hybrid DFT (HSE06) run on B2 IrAl, Mo_Al, 1 of 16 replaced finished: near-Fermi-level density of states (DOS, window half-width ≈ 0.4 eV) = 0.245 states/eV per atom, spin polarization around the Fermi energy = 30.83 %, total spin moment m_s of the cell = 3.136 μB, max. atomic spin moment m_s = 1.759 μB
DFT (r2SCAN) run on W₄Cu [I4/m] finished: theoretical density = 17.41 g/cm³, average nearest-neighbor distance = 2.671 angstrom, length of lattice vector a = 6.923 angstrom, lattice parameter c = 3.180 angstrom, average distance from the Cu site to its 14 nearest neighbors = 2.882 angstrom